Formula	Symmetry	System	Method	Remark	Result	measured
ordered Hf0.25Zr0.5Ti0.25O2	I-42m	+1% isotropic strain within the (001) plane	G0W0+BSE	-	binding energy Eb of the lowest-energy direct exciton 0.605 eV; energy of the first bright exciton 4.983 eV; refractive index n at 589 nm with electron-hole interaction 2.276	-
F6MgPb	R-3	-	G0W0+BSE	-	binding energy Eb of the lowest-energy direct exciton 1.146 eV; energy of the first bright exciton 4.314 eV; refractive index n at 589 nm with electron-hole interaction 1.678	-
Rb2CdZrO4	I-4	-	HSE06+BSE	-	binding energy Eb of the lowest-energy direct exciton 0.644 eV; refractive index n at 589 nm with electron-hole interaction 1.936	-
ordered Mg0.75Zn0.25O	R-3m	+0.8% [1-100] uniaxial strain	HSE06+BSE	-	binding energy Eb of the lowest-energy direct exciton 0.571 eV; refractive index n at 589 nm with electron-hole interaction 1.902	-
La2O2Te	I4/mmm	-	HSE06+BSE	doubtful	binding energy Eb of the lowest-energy direct exciton 0.347 eV; energy of the first bright exciton 2.568 eV	-
SrZrP2O8	C2/m	-	HSE06+BSE	-	binding energy Eb of the lowest-energy direct exciton 1.187 eV; energy of the first bright exciton 4.895 eV; refractive index n at 589 nm with electron-hole interaction 1.793	-
rhombohedral KNbO3	R3m	-	HSE06+BSE	-	binding energy Eb of the lowest-energy direct exciton 0.726 eV; energy of the first bright exciton 4.138 eV; refractive index n at 589 nm with electron-hole interaction 2.327	KNbO3 (Amm2): refractive index = 2.3
β-BeO	-	P = 2.5 GPa	HSE06+BSE	-	binding energy Eb of the lowest-energy direct exciton 0.744 eV; refractive index n at 589 nm with electron-hole interaction 1.755	BeO (hexagonal, P63mc) at ambient pressure: refractive index = 1.72 (at 589 nm); BeO (wurtzite, P63mc) at ambient pressure: exciton binding energy = 175 meV
AgF6NaZn2	P4/mmm	-	HSE06+BSE	-	binding energy Eb of the lowest-energy direct exciton 2.449 eV	-
Cl6GaSc	C2	-	HSE06+BSE	-	binding energy Eb of the lowest-energy direct exciton 1.406 eV; energy of the first bright exciton 3.583 eV; absorption edge at α = 10 μm⁻¹ 3.474 eV; R(589 nm) 10.98 %; 589 nm refractive index 1.991	-
α-cristobalite GeO2	P41212	-1.6% [110] uniaxial strain	G0W0+BSE	-	binding energy Eb of the lowest-energy direct exciton 0.829 eV; refractive index n at 589 nm with electron-hole interaction 1.732	unstrained GeO2 (quartz, P3121): refractive index = 1.735
NaO8P3	C2/m	-3% [001] uniaxial strain	G0W0+BSE	-	binding energy Eb of the lowest-energy direct exciton 1.453 eV; refractive index n at 589 nm with electron-hole interaction 1.606	-
AgCa2O4Sc	P4/mmm	-	HSE06+BSE	-	binding energy Eb of the lowest-energy direct exciton 0.765 eV	-
C6H4BrNO2	P1	P = 2 GPa	HSE06+BSE	-	binding energy Eb of the lowest-energy direct exciton 2.289 eV; energy of the first bright exciton 2.946 eV	-
C5H4N2O2	P21/m	-3% uniaxial strain along [010]	HSE06+BSE	-	binding energy Eb of the lowest-energy direct exciton 2.491 eV; energy of the first bright exciton 3.526 eV	-
LiNbO3-type O3TiZn	R3c	shear strain of +1.5% between the [0001] and [1-100] directions	HSE06+BSE	-	binding energy Eb of the lowest-energy direct exciton 0.443 eV; refractive index n at 589 nm with electron-hole interaction 2.438	-